First-principles data

In7P3As3Sb in R3m by r²SCAN => volume of the conventional unit cell (hexagonal axes, Z = 3) 1185 Å³, volume per atom 28.20 Å³
NbLi4O4 in I4/m by GGA-PBEsol => volume of the conventional unit cell (18 atoms) 189.8 Å³
VSr3AsO8 in R3m by HSE => volume of the conventional unit cell (hexagonal axes) 548.4 Å³, number of atoms in the cell 39
Cd2KCs2Br7 in I4/mmm by r2SCAN+rVV10 => volume of the conventional unit cell 844.3 Å³, number of atoms in the cell 24
cubic GaMn3 in Fm-3m by SevenNet-l3i5 (machine-learned potential) (remark: not the ground state) => volume of the conventional unit cell (16 atoms) 191.9 Å³, volume per atom 11.99 Å³
V2CrO5 in Cmc21 by r2SCAN+U => volume of the conventional unit cell 352.0 Å³, number of formula units Z 4, volume per atom 11.00 Å³
Co7GeSi6 in P4/mmm by SevenNet-0 (machine-learned potential) => volume of the conventional unit cell 154.2 Å³, number of formula units Z 1
B1 tantalum(IV) carbide by GGA-PBEsol => volume of the conventional unit cell (8 atoms) 87.51 Å³, volume per atom 10.94 Å³
Cu2IrNi4 in C2/m by GGA-PBEsol => volume of the conventional unit cell 157.0 Å³, number of formula units Z 2
Cu3Ba2Se2O2 in I4/mmm by r²SCAN => volume of the conventional unit cell (18 atoms) 332.9 Å³, volume per atom 18.50 Å³
ZnSr2 in C2/m by r²SCAN => volume of the conventional unit cell (12 atoms) 478.7 Å³
TiZrHf2Te8 in C2/m by rVV10 => volume of the conventional unit cell 733.0 Å³, number of formula units Z 2, volume per atom 30.54 Å³
TiHf2ZrO8 in P-1 by GGA-PBE => volume of the conventional unit cell 147.3 Å³, number of formula units Z 1, volume per atom 12.28 Å³
K2GaScO4 in P2/m by r²SCAN => volume of the conventional unit cell 103.1 Å³, number of atoms in the cell 8
CuY2NaS4 in Cmcm by MACE-MPA-0+D3(BJ) (machine-learned potential) => volume of the conventional unit cell (Z = 4) 668.1 Å³
PbBiO2I in I4mm by HSE => volume of the conventional unit cell 225.9 Å³, number of formula units Z 2